Computed values

formula; symmetry; system; method; result
PrGa2; #191; spin polarization neglected; PBE; "mass per unit volume 6.69 g/cm3; electronic density of states at the Fermi level N(EF) 0.45 per eV per atom"
Sc4CSb2; #139; -; r2SCAN; "mass per unit volume 4.93 g/cm3; cohesive energy per atom 5.11 eV per atom; electronic density of states at the Fermi level N(EF) 0.70 per eV per atom"
GdHfN2; #227; -; PBE; "mass per unit volume 11.35 g/cm3; decomposition energy (negative if stable) 5 meV atom⁻¹; cohesive energy per atom 6.85 eV per atom; electronic density of states at the Fermi level N(EF) 0.26 per eV per atom"
VFePt2; #123; -; PBE; "mass per unit volume 14.59 g/cm3; decomposition energy (negative if stable) 1 meV atom⁻¹; cohesive energy per atom 5.76 eV per atom; electronic density of states at the Fermi level N(EF) 0.65 per eV per atom"